## Cr2O(PO4) (space group C2/c)
Boltzmann equation in r2SCAN+U results
remark: without scattering by spins
lattice thermal conductivity anisotropy κ_max/κ_min at 300 K (r2SCAN+U): 1.86
lattice thermal conductivity κl along the lowest-conductivity direction, calculated with r²SCAN+U at 300 K: 5.13 W m⁻¹ K⁻¹
directionally averaged κL at 300 K (BTE, r2SCAN+U): 6.79 W m⁻¹ K⁻¹